Crystal	Space group	Functional	Bulk modulus [GPa]	lab value
Zr2Fe5SnB2	P4/mbm	r2SCAN	144	-
triclinic AgSeO3	P-1, #2	rVV10	30	-
orthorhombic IrSiGe	Pmn21, #31	HSE06	170	-
orthorhombic La3Ag2N (lanthanum silver nitride)	Cmmm, #65	r2SCAN	69	-
trigonal V3MoN2 (vanadium molybdenum nitride)	P3m1, #156	PET-MAD-S 1.6 (machine-learned potential)	273	-
matlockite-type strontium chlorofluoride	-	HSE06+D3	56	bulk modulus 61 GPa
rhombohedral intermetallic Pd3Ag2	R-3m, #166	r2SCAN	148	-
trigonal Mn2NbS6 (manganese niobium sulfide)	P-31m, #162	r2SCAN+rVV10	39	-